First-principles data

Task: estimate the r²SCAN result for AgAsO3 in C2/c.
Answer: Eg (r2SCAN, no SOC) 1.09 eV

Q: What does r²SCAN give for C10H6CdN10O6 in C2/c?
A: The Eg (r2SCAN, no SOC) is 1.63 eV.

Q: What does r²SCAN give for IBrCl2 in P-1?
A: The Eg (r2SCAN, no SOC) is 1.60 eV.

Q: What does r²SCAN give for PbZrSiO5 in C2/c?
A: The Eg (r2SCAN, no SOC) is 3.91 eV.

Q: What does r²SCAN give for ZnSnWO6 in P-31c?
A: The Eg (r2SCAN, no SOC) is 2.84 eV.

Task: estimate the r²SCAN result for Ag4BeF6 in Cc.
Answer: Eg (r2SCAN, no SOC) 1.07 eV

Q: What does r²SCAN give for CdZrWO6 in P4_2nm?
A: The Eg (r2SCAN, no SOC) is 2.75 eV.

Q: What does r²SCAN give for BaCaZnF6 in Imma?
A: The Eg (r2SCAN, no SOC) is 5.53 eV.